DFT results

formula  symmetry  method  remark  result
Sc6Ga2N  Fm-3m  PET-OMAD-S (machine-learned potential)  -  volume of the conventional unit cell 658.3 Å³; number of atoms in the cell 36
triclinic RbHInBP2O9  No. 2  DFT-PBE  -  volume of the conventional unit cell 389.6 Å³; number of atoms in the cell 30
tetragonal RhCo  No. 141  DFT-r2SCAN  doubtful  volume of the conventional unit cell (8 atoms) 102.0 Å³
monoclinic Ga2AlAs2Sb  No. 8  DFT-PBE  -  volume of the conventional unit cell (12 atoms) 308.3 Å³
Cs2AgTlCl4F2  I4/mmm  r2SCAN+SOC  -  volume of the conventional unit cell (20 atoms) 526.9 Å³; volume per atom 26.34 Å³
trigonal SrBa2F6  No. 164  SevenNet-l3i5 (machine-learned potential)  -  volume of the conventional unit cell 174.0 Å³; number of atoms in the cell 9
Y10HfN12  I4mm  DFT-r2SCAN  -  volume of the conventional unit cell 650.0 Å³; number of formula units Z 2
RbCsO  F-43m  DFT-PBEsol  -  volume of the conventional unit cell (Z = 4) 327.7 Å³
monoclinic MgIn2HfN4  No. 10  DFT-PBEsol  -  volume of the conventional unit cell 94.11 Å³; number of atoms in the cell 8; volume per atom 11.76 Å³
hexagonal WTiSe4  No. 187  PBE+D3(BJ)  -  volume of the conventional unit cell (Z = 1) 122.2 Å³; volume per atom 20.36 Å³
monoclinic Si2Se3O  No. 5  AM05  -  volume of the conventional unit cell (Z = 2) 287.2 Å³; volume per atom 23.94 Å³
cubic Cs2PbGeBr6  No. 225  PET-OMat-S+D3(BJ) (machine-learned potential)  -  volume of the conventional unit cell 1505 Å³; number of atoms in the cell 40
trigonal B6P2AsSb3  No. 156  HISS  -  volume of the conventional unit cell (12 atoms) 177.9 Å³
orthorhombic ZrPtNiCu  No. 47  SevenNet-0 (machine-learned potential)  -  volume of the conventional unit cell 60.62 Å³; number of atoms in the cell 4; volume per atom 15.15 Å³
TbNi2CuSi6  P4/nmm  DFT-r2SCAN  -  volume of the conventional unit cell (Z = 2) 297.6 Å³; volume per atom 14.88 Å³
orthorhombic GeS  Pnma  revPBE+D3  D3 may have made this false  volume of the conventional unit cell (Z = 4) 172.2 Å³
CsMn2P2  I4/mmm  DFT-r2SCAN  -  volume of the conventional unit cell (10 atoms) 244.7 Å³; volume per atom 24.47 Å³
monoclinic Al2TeSe2  No. 9  r2SCAN+rVV10  -  volume of the conventional unit cell (Z = 4) 537.6 Å³
rock salt NbC  No. 225  SevenNet-l3i5 (machine-learned potential)  -  volume of the conventional unit cell 91.46 Å³; number of formula units Z 4
trigonal PdCrSe3  No. 143  r2SCAN+rVV10  -  volume of the conventional unit cell 1621 Å³; number of formula units Z 16
trigonal Rh2Ga2Sn  No. 164  DFT-HSE06  -  volume of the conventional unit cell 84.02 Å³; number of atoms in the cell 5; volume per atom 16.80 Å³
tetragonal LiLaO2  No. 123  MACE-MPA-0+D3(BJ) (machine-learned potential)  -  volume of the conventional unit cell 51.03 Å³; number of formula units Z 1
tetragonal PtPb2  No. 140  r2SCAN+rVV10  -  volume of the conventional unit cell (12 atoms) 280.6 Å³; volume per atom 23.38 Å³
ZrMo2CrN4  P3m1  MACE-MPA-0 (machine-learned potential)  -  volume of the conventional unit cell 82.41 Å³; number of formula units Z 1; volume per atom 10.30 Å³
cubic BaSiBr6  No. 225  DFT-PBEsol  -  volume of the conventional unit cell (Z = 4) 1343 Å³
Pd3Ge  Fm-3m  DFT-PBEsol  -  volume of the conventional unit cell 232.5 Å³; number of atoms in the cell 16
tetragonal AuPd2Sn  No. 123  DFT (LDA)  -  volume of the conventional unit cell (Z = 1) 64.30 Å³
cubic Lu3AlN  No. 221  DFT-r2SCAN  -  volume of the conventional unit cell 97.85 Å³; number of atoms in the cell 5
PbNb2O6  C2/m  DFT-PBEsol  -  volume of the conventional unit cell 264.0 Å³; number of atoms in the cell 18
rhombohedral CaTiSb2  No. 160  DFT-PBEsol  -  volume of the conventional unit cell (hexagonal axes, 12 atoms) 307.1 Å³; volume per atom 25.59 Å³
tetragonal Ca2HgSn  No. 139  DFT-PBE  -  volume of the conventional unit cell 227.9 Å³; number of atoms in the cell 8; volume per atom 28.49 Å³
cubic Y3AlBr3  No. 221  r2SCAN+rVV10  -  volume of the conventional unit cell (Z = 1) 196.0 Å³